Computed values

| Crystal | Symmetry | Theory | Result |
|---|---|---|---|
| AgTi2 | I4/mmm, #139 | GGA-PBEsol | conventional cell volume (Z = 2) 99.60 Å³ |
| Al2Ga2NP3 | P3m1, #156 | r²SCAN | conventional cell volume (Z = 1) 141.9 Å³ |
| C3Te2 | Cmce, #64 | rev-vdW-DF2 | conventional cell volume (Z = 4) 491.2 Å³ |
| Rh2CoGaV12 | Fm-3, #202 | MACE-MPA-0 (machine-learned potential) | conventional cell volume 842.9 Å³; number of atoms in the cell 64 |
| TiMoAlC | P-6m2 | GGA-PBEsol | conventional cell volume (8 atoms) 105.8 Å³; volume per atom 13.22 Å³ |
| germanium diarsenide | Pa-3, #205 | vdW-DF-cx | conventional cell volume (12 atoms) 248.9 Å³; volume per atom 20.74 Å³ |
| nevskite (bismuth monoselenide) | - | GFN1-xTB (tight binding) | conventional cell volume 320.0 Å³; number of atoms in the cell 12 |
| Cd4MgS5 | I-4m2, #119 | r²SCAN | conventional cell volume 496.3 Å³; number of formula units Z 2 |
| Zn3SnTe4 | Pm-3m | GGA-PBEsol | conventional cell volume (Z = 1) 198.5 Å³ |
| Mg2HgSe3 | P-3m1, #164 | RPBE | conventional cell volume (Z = 1) 137.8 Å³ |
| Cd3Zn5S6Se2 | P3m1 | MACE-MPA-0 (machine-learned potential) | conventional cell volume 372.0 Å³; number of atoms in the cell 16 |
| YNi4Ru | Cmmm | r²SCAN | conventional cell volume 169.7 Å³; number of atoms in the cell 12 |
| InAuSe2 | P3m1, #156 | GGA-PBE | conventional cell volume (4 atoms) 118.1 Å³ |
| CsBaCl3 | P4/mbm | PET-OMAD-S (machine-learned potential) | conventional cell volume 387.3 Å³; number of atoms in the cell 10 |
| Sn2WS5Te | P3m1, #156 | r2SCAN+D3(BJ) | conventional cell volume 196.7 Å³; number of formula units Z 1; volume per atom 21.86 Å³ |
| Ca2CuAl3 | P63/mmc | GGA-PBEsol | conventional cell volume (Z = 2) 236.5 Å³ |
| ordered W0.25Mo0.75Si2 | C2/m, #12 | r²SCAN | conventional cell volume 321.4 Å³; number of atoms in the cell 24 |
| lead(II) selenide | Pm-3m, #221 | GFN1-xTB (tight binding) | conventional cell volume 45.37 Å³; number of formula units Z 1 |
| hexagonal zirconium monophosphide | P6_3/mmc, #194 | r²SCAN | conventional cell volume 149.7 Å³; number of formula units Z 4 |
| TaLu3N4 | Cmmm, #65 | OFR2 | conventional cell volume 194.8 Å³; number of atoms in the cell 16 |
| AlIn5P6 | P3m1, #156 | PET-MAD-S 1.6 (machine-learned potential) | conventional cell volume (Z = 1) 297.9 Å³ |
| CaPd2As2 | I4/mmm | PET-OMAD-S (machine-learned potential) | conventional cell volume (Z = 2) 186.1 Å³; volume per atom 18.61 Å³ |
| SrCuSeF | P4/nmm | r2SCAN+D3(BJ) | conventional cell volume 143.2 Å³; number of atoms in the cell 8 |
| AgAuSn4 | P2/m | r²SCAN | conventional cell volume 152.3 Å³; number of atoms in the cell 6; volume per atom 25.38 Å³ |